Cd5Se2Te3 (No. 44)
functional: PET-OMat-S (machine-learned potential)
conventional cell volume: 673.1 Å³
number of formula units Z: 2

HfAg5 (P4/mmm)
functional: DFT (LDA)
conventional cell volume (Z = 1): 99.93 Å³

TaWC (P3m1)
functional: RPBE
conventional cell volume: 40.18 Å³
number of atoms in the cell: 3

AgPdScY (No. 216)
functional: DFT (r2SCAN)
conventional cell volume (Z = 4): 332.0 Å³

AlLiSe2 (No. 122)
functional: DFT-PBEsol
conventional cell volume (Z = 4): 369.0 Å³

DyPd2Si2 (No. 139)
functional: DFT (r2SCAN)
conventional cell volume: 169.0 Å³
number of formula units Z: 2
volume per atom: 16.90 Å³

Nb3Si (No. 59)
functional: AM05
conventional cell volume: 132.1 Å³
number of atoms in the cell: 8

Pd2AuZn (Cmmm)
functional: MACE-MPA-0 (machine-learned potential)
conventional cell volume (Z = 2): 124.7 Å³

cubic Ge2In2O7
functional: DFT (r2SCAN)
conventional cell volume: 923.1 Å³
number of formula units Z: 8
volume per atom: 10.49 Å³

Si6TaV2 (No. 21)
functional: vdW-DF
conventional cell volume: 252.6 Å³
number of atoms in the cell: 18
volume per atom: 14.03 Å³

AsBBa2H4 (No. 160)
functional: r²SCAN+D3
conventional cell volume (hexagonal axes, 24 atoms): 454.3 Å³

β-Ni2O7P2
functional: r²SCAN+U
conventional cell volume (22 atoms): 231.4 Å³

LiO8Tl5 (No. 216)
functional: hybrid DFT (HSE06)
conventional cell volume: 822.6 Å³
number of formula units Z: 4
volume per atom: 14.69 Å³

Al7CrO24Y8 (No. 2)
functional: r²SCAN0
conventional cell volume: 404.4 Å³
number of formula units Z: 1

AuCsMgSe2 (No. 66)
functional: DFT (r2SCAN)
conventional cell volume: 611.8 Å³
number of formula units Z: 4

Hf2Pb3Sc3 (No. 193)
functional: DFT (r2SCAN)
conventional cell volume: 378.4 Å³
number of formula units Z: 2
volume per atom: 23.65 Å³